Calculated properties

Cu2MgCr4S8 (R-3m) by r²SCAN -> phonon band center 238 cm^-1, equivalent Debye temperature for the first phonon frequency moment 456 K, maximum phonon gap 0 cm^-1, zero-point energy 44.2 meV per atom, constant-volume specific heat (Cv, 298 K) 0.538 kJ/(kg K)
Co1 O6 Sr2 Te1 (P2₁/c) by r2SCAN+U -> mean phonon frequency ⟨ω⟩ for Sr atoms 133 cm^-1, mean phonon frequency ⟨ω⟩ for Co atoms 203 cm^-1, mean phonon frequency ⟨ω⟩ for Te atoms 266 cm^-1, mean phonon frequency ⟨ω⟩ for O atoms 409 cm^-1
Ag1 Cu1 Sn1 Te4 Zn1 (I-4) by r2SCAN+rVV10 -> phonon band center 115 cm^-1, equivalent Debye temperature for the first phonon frequency moment 220 K, zero-point energy 21.4 meV per atom, constant-volume specific heat (Cv, 298 K) 0.223 kJ/(kg K)
Cr5 Mg1 Se8 (F-43m) by r²SCAN -> mean phonon frequency ⟨ω⟩ for Mg atoms 252 cm^-1, mean phonon frequency ⟨ω⟩ for Cr atoms 205 cm^-1, mean phonon frequency ⟨ω⟩ for Se atoms 147 cm^-1
Dy3 Ga1 O6 (Cmc2₁) by r²SCAN -> mean phonon frequency ⟨ω⟩ for Dy atoms 144 cm^-1, mean phonon frequency ⟨ω⟩ for Ga atoms 253 cm^-1, mean phonon frequency ⟨ω⟩ for O atoms 432 cm^-1
Ag1 F6 Mg1 Rh1 (P-31c) by r²SCAN -> mean phonon frequency ⟨ω⟩ for Ag atoms 87 cm^-1, mean phonon frequency ⟨ω⟩ for Mg atoms 333 cm^-1, mean phonon frequency ⟨ω⟩ for Rh atoms 251 cm^-1, mean phonon frequency ⟨ω⟩ for F atoms 314 cm^-1
Bi2 Sr3 (R-3) by r2SCAN+rVV10 -> phonon band center 85 cm^-1, equivalent Debye temperature for the first phonon frequency moment 163 K, maximum phonon gap 0 cm^-1, zero-point energy 15.8 meV per atom, constant-volume specific heat (Cv, 298 K) 0.180 kJ/(kg K)
Ba1 Mn1 Nd2 S5 (I4/mcm) by r²SCAN -> mean phonon frequency ⟨ω⟩ for Ba atoms 72 cm^-1, mean phonon frequency ⟨ω⟩ for Nd atoms 106 cm^-1, mean phonon frequency ⟨ω⟩ for Mn atoms 186 cm^-1, mean phonon frequency ⟨ω⟩ for S atoms 209 cm^-1
N7 Na1 P4 (C2/c) by r²SCAN -> mean phonon frequency ⟨ω⟩ for Na atoms 169 cm^-1, mean phonon frequency ⟨ω⟩ for P atoms 586 cm^-1, mean phonon frequency ⟨ω⟩ for N atoms 670 cm^-1
Co2 Mn1 Se4 (Fd-3m) by r²SCAN -> mean phonon frequency ⟨ω⟩ for Co atoms 237 cm^-1, mean phonon frequency ⟨ω⟩ for Mn atoms 180 cm^-1, mean phonon frequency ⟨ω⟩ for Se atoms 172 cm^-1
Mn1 Ni2 O6 Sn1 (R3) by r2SCAN+U -> mean phonon frequency ⟨ω⟩ for Ni atoms 234 cm^-1, mean phonon frequency ⟨ω⟩ for Mn atoms 330 cm^-1, mean phonon frequency ⟨ω⟩ for Sn atoms 206 cm^-1, mean phonon frequency ⟨ω⟩ for O atoms 464 cm^-1
Gd3 N1 O1 Se2 (C2/m) by r²SCAN -> mean phonon frequency ⟨ω⟩ for Gd atoms 126 cm^-1, mean phonon frequency ⟨ω⟩ for O atoms 385 cm^-1, mean phonon frequency ⟨ω⟩ for N atoms 458 cm^-1, mean phonon frequency ⟨ω⟩ for Se atoms 137 cm^-1
BaErCuSe3 (Cmcm) by r2SCAN+rVV10 -> mean phonon frequency ⟨ω⟩ for Ba atoms 85 cm^-1, mean phonon frequency ⟨ω⟩ for Er atoms 103 cm^-1, mean phonon frequency ⟨ω⟩ for Cu atoms 115 cm^-1, mean phonon frequency ⟨ω⟩ for Se atoms 144 cm^-1
SrAg2RhF8 (P2/m) by r²SCAN -> phonon band center 234 cm^-1, equivalent Debye temperature for the first phonon frequency moment 448 K, maximum phonon gap 87 cm^-1, zero-point energy 43.4 meV per atom, constant-volume specific heat (Cv, 298 K) 0.471 kJ/(kg K)
CaPbMnCl6 (P-31c) by r2SCAN+U+rVV10 -> mean phonon frequency ⟨ω⟩ for Ca atoms 188 cm^-1, mean phonon frequency ⟨ω⟩ for Pb atoms 62 cm^-1, mean phonon frequency ⟨ω⟩ for Mn atoms 147 cm^-1, mean phonon frequency ⟨ω⟩ for Cl atoms 147 cm^-1
Ba3In2O6 (I4/mmm) by r²SCAN -> mean phonon frequency ⟨ω⟩ for Ba atoms 100 cm^-1, mean phonon frequency ⟨ω⟩ for In atoms 179 cm^-1, mean phonon frequency ⟨ω⟩ for O atoms 322 cm^-1
Ba(OH)Br·2H2O (P4/nmm) by r2SCAN+rVV10 -> mean phonon frequency ⟨ω⟩ for Ba atoms 92 cm^-1, mean phonon frequency ⟨ω⟩ for O atoms 377 cm^-1, mean phonon frequency ⟨ω⟩ for H atoms 1625 cm^-1, mean phonon frequency ⟨ω⟩ for Br atoms 92 cm^-1
Mn3Al2Si3O12 (Ia-3d) by r2SCAN+U -> mean phonon frequency ⟨ω⟩ for Mn atoms 172 cm^-1, mean phonon frequency ⟨ω⟩ for Al atoms 422 cm^-1, mean phonon frequency ⟨ω⟩ for Si atoms 586 cm^-1, mean phonon frequency ⟨ω⟩ for O atoms 512 cm^-1
As2 Ba1 Mg1 Sr1 (Cmc2₁) by r2SCAN+rVV10 -> mean phonon frequency ⟨ω⟩ for Ba atoms 91 cm^-1, mean phonon frequency ⟨ω⟩ for Sr atoms 106 cm^-1, mean phonon frequency ⟨ω⟩ for Mg atoms 221 cm^-1, mean phonon frequency ⟨ω⟩ for As atoms 132 cm^-1
Mn3B4 (Immm) by r²SCAN -> mean phonon frequency ⟨ω⟩ for Mn atoms 259 cm^-1, mean phonon frequency ⟨ω⟩ for B atoms 606 cm^-1
GeSi2As3 (C2/m) by r2SCAN+rVV10 -> mean phonon frequency ⟨ω⟩ for Ge atoms 193 cm^-1, mean phonon frequency ⟨ω⟩ for Si atoms 342 cm^-1, mean phonon frequency ⟨ω⟩ for As atoms 168 cm^-1
monazite LaCrO₄ by r2SCAN+U -> mean phonon frequency ⟨ω⟩ for La atoms 121 cm^-1, mean phonon frequency ⟨ω⟩ for Cr atoms 389 cm^-1, mean phonon frequency ⟨ω⟩ for O atoms 411 cm^-1
Cd5 Hg1 O6 (C2/m) by r²SCAN -> phonon band center 215 cm^-1, equivalent Debye temperature for the first phonon frequency moment 412 K, maximum phonon gap 0 cm^-1, zero-point energy 40.0 meV per atom, constant-volume specific heat (Cv, 298 K) 0.313 kJ/(kg K)
Al2 Mo1 O6 (P4₂/mnm) by r²SCAN -> mean phonon frequency ⟨ω⟩ for Al atoms 389 cm^-1, mean phonon frequency ⟨ω⟩ for Mo atoms 266 cm^-1, mean phonon frequency ⟨ω⟩ for O atoms 495 cm^-1